Calculated properties

When tetragonal CuSr2TeO6 (space group I4/m, No. 87) is calculated with HSE06 hybrid DFT (remark: with a line 82% as strong at 375 cm⁻¹), the frequency ω of the mode with the highest IR intensity at the HSE06 level is 669 cm⁻¹.